Q: What does PET-OMat-S (machine-learned potential) give for HfZrPt12Ag2 [I4/mmm]?
A: The volume of the conventional unit cell (32 atoms) is 519.1 Å³ and the volume per atom is 16.22 Å³.

Q: What does MACE-MPA-0 (machine-learned potential) give for Cu2TlAlSe4 [Ama2]?
A: The volume of the conventional unit cell is 780.5 Å³ and the number of atoms in the cell is 32.

Q: What does DFT (PBEsol) give for Cs4(N3)3Br [Im-3]?
A: The volume of the conventional unit cell (Z = 2) is 656.9 Å³.

Task: estimate the DFT (PBE) result for half-Heusler HfNiSn [F-43m].
Answer: volume of the conventional unit cell 228.7 Å³, number of formula units Z 4 and volume per atom 19.06 Å³

Q: What does DFT (PBEsol) give for MgCd3Ge2 [Pn-3m]?
A: The volume of the conventional unit cell is 266.2 Å³ and the number of atoms in the cell is 12.

Task: estimate the DFT (PBEsol) result for Ga2S2Se [I41md].
Answer: volume of the conventional unit cell (Z = 4) 488.4 Å³

Q: What does r2SCAN meta-GGA give for InAl4AsPSb3 [Cm]?
A: The volume of the conventional unit cell is 539.7 Å³, the number of atoms in the cell is 20 and the volume per atom is 26.98 Å³.

Task: estimate the N12-SX result for TiSnO4 [I41md].
Answer: volume of the conventional unit cell (Z = 4) 269.5 Å³

Task: estimate the GFN1-xTB (tight binding) result for GaAlP2 [P-4m2].
Answer: volume of the conventional unit cell 87.64 Å³, number of formula units Z 1 and volume per atom 21.91 Å³

Task: estimate the DFT (PBEsol) result for Sr2ThLi2Se5 [C2/m].
Answer: volume of the conventional unit cell (Z = 2) 507.8 Å³

Task: estimate the PET-OMat-S (machine-learned potential) result for LaCuP [Cmcm].
Answer: volume of the conventional unit cell 240.6 Å³ and number of formula units Z 4

Task: estimate the DFT (PBE) result for ω-Zr [P6/mmm].
Answer: volume of the conventional unit cell 69.37 Å³ and number of atoms in the cell 3